Formula  Symmetry  System  Method  Remark  Result
VZrO4F  C2/m  hole transport  HSE06+SOC  The holes are so heavy that they may hop rather than move in bands, which the calculation assumes  S (600 K, doping 1e+18 cm⁻³) 801 uV/K; S (600 K, doping 1e+19 cm⁻³) 603 uV/K; S (600 K, doping 1e+20 cm⁻³) 404 uV/K; S (600 K, doping 1e+21 cm⁻³) 201 uV/K
ZrGaBiO5  C2/c  electrons in the conduction band  HSE06+SOC  -  S (600 K, doping 1e+18 cm⁻³) -696 uV/K; S (600 K, doping 1e+19 cm⁻³) -498 uV/K; S (600 K, doping 1e+20 cm⁻³) -302 uV/K; S (600 K, doping 1e+21 cm⁻³) -121 uV/K
Rb2C6O4Br2·2H2O  P2_1/c  electrons in the conduction band  r2SCAN+SOC  The undoped crystal's own electrons and holes change the coefficient by 10 μV/K or more up to 10¹⁸ per cm³ at 900 K, and the second set's often at heavier doping and lower temperature too. Those values hang on the gap, and on giving electrons and holes the same relaxation time. r2SCAN usually makes a gap too narrow. HSE06 gives these bands a gap of 2.29 eV; The electrons are so heavy that they may hop rather than move in bands, which the calculation assumes  S (600 K, doping 1e+18 cm⁻³) -768 uV/K; S (600 K, doping 1e+19 cm⁻³) -569 uV/K; S (600 K, doping 1e+20 cm⁻³) -370 uV/K; S (600 K, doping 1e+21 cm⁻³) -162 uV/K
GaScF6  Fm-3m  electrons in the conduction band  HSE06+SOC  -  S (600 K, doping 1e+18 cm⁻³) -958 uV/K; S (600 K, doping 1e+19 cm⁻³) -761 uV/K; S (600 K, doping 1e+20 cm⁻³) -563 uV/K; S (600 K, doping 1e+21 cm⁻³) -366 uV/K
RbGeIO6  P312  electrons  r2SCAN+SOC  -  S (600 K, doping 1e+18 cm⁻³) -538 uV/K; S (600 K, doping 1e+19 cm⁻³) -341 uV/K; S (600 K, doping 1e+20 cm⁻³) -161 uV/K; S (600 K, doping 1e+21 cm⁻³) -47 uV/K
CdPtF6  R-3  electrons  r2SCAN+SOC  -  S (600 K, doping 1e+18 cm⁻³) -788 uV/K; S (600 K, doping 1e+19 cm⁻³) -590 uV/K; S (600 K, doping 1e+20 cm⁻³) -392 uV/K; S (600 K, doping 1e+21 cm⁻³) -197 uV/K
Bi2Sb2Te3Se3  R3m  hole transport  HSE06+SOC  -  S (600 K, doping 1e+20 cm⁻³) 167 uV/K
Ag2HgSI2  Cmc21  holes  r2SCAN+SOC  -  S (600 K, doping 1e+18 cm⁻³) 674 uV/K; S (600 K, doping 1e+19 cm⁻³) 476 uV/K; S (600 K, doping 1e+20 cm⁻³) 283 uV/K; S (600 K, doping 1e+21 cm⁻³) 120 uV/K
Nb2O5  C2  electrons  HSE06+SOC  -  S (600 K, doping 1e+18 cm⁻³) -681 uV/K; S (600 K, doping 1e+19 cm⁻³) -483 uV/K; S (600 K, doping 1e+20 cm⁻³) -289 uV/K; S (600 K, doping 1e+21 cm⁻³) -127 uV/K
Sc4Sr3O9  R3  electrons in the conduction band  HSE06+SOC  -  S (600 K, doping 1e+18 cm⁻³) -629 uV/K; S (600 K, doping 1e+19 cm⁻³) -433 uV/K; S (600 K, doping 1e+20 cm⁻³) -252 uV/K; S (600 K, doping 1e+21 cm⁻³) -117 uV/K
TiCs2F6  Fm-3m  hole transport  r2SCAN+SOC  The holes are so heavy that they may hop rather than move in bands, which the calculation assumes  S (600 K, doping 1e+18 cm⁻³) 920 uV/K; S (600 K, doping 1e+19 cm⁻³) 722 uV/K; S (600 K, doping 1e+20 cm⁻³) 523 uV/K; S (600 K, doping 1e+21 cm⁻³) 324 uV/K
Nb2SrO6  P2_1/c  electrons in the conduction band  HSE06+SOC  -  S (600 K, doping 1e+18 cm⁻³) -713 uV/K; S (600 K, doping 1e+19 cm⁻³) -514 uV/K; S (600 K, doping 1e+20 cm⁻³) -318 uV/K; S (600 K, doping 1e+21 cm⁻³) -136 uV/K
Ba2LaC3O9F  P2_1/m  hole transport  HSE06+SOC  -  S (600 K, doping 1e+18 cm⁻³) 667 uV/K; S (600 K, doping 1e+19 cm⁻³) 469 uV/K; S (600 K, doping 1e+20 cm⁻³) 271 uV/K; S (600 K, doping 1e+21 cm⁻³) 88 uV/K
beta-Hg3K2Ge2S8  -  hole transport  HSE06+SOC  -  S (600 K, doping 1e+18 cm⁻³) 553 uV/K; S (600 K, doping 1e+19 cm⁻³) 356 uV/K; S (600 K, doping 1e+20 cm⁻³) 172 uV/K; S (600 K, doping 1e+21 cm⁻³) 55 uV/K
NbAlO4  C2/m  electrons in the conduction band  HSE06+SOC  -  S (600 K, doping 1e+18 cm⁻³) -700 uV/K; S (600 K, doping 1e+19 cm⁻³) -502 uV/K; S (600 K, doping 1e+20 cm⁻³) -308 uV/K; S (600 K, doping 1e+21 cm⁻³) -134 uV/K
barite-type KClO4  -  hole transport  r2SCAN+SOC  The holes are so heavy that they may hop rather than move in bands, which the calculation assumes  S (600 K, doping 1e+18 cm⁻³) 883 uV/K; S (600 K, doping 1e+19 cm⁻³) 685 uV/K; S (600 K, doping 1e+20 cm⁻³) 486 uV/K; S (600 K, doping 1e+21 cm⁻³) 290 uV/K